According to r2SCAN, Li3BiO4 (P2/c, #13) has a volume of the unit cell of 163.0 Å³ and a number of formula units Z of 2.
At the PBE level, TmHo2Co2Ge7 (Amm2, #38) shows a volume of the unit cell (Z = 2) of 437.5 Å³ and a volume per atom of 18.23 Å³.
According to PBE+U, FeCr3O7 (R-3, #148) has a volume of the unit cell (hexagonal axes, Z = 6) of 768.9 Å³.
At the LAK level, Ca4PbBi2O2 (Pmm2, #25) shows a volume of the unit cell (9 atoms) of 233.7 Å³ and a volume per atom of 25.96 Å³.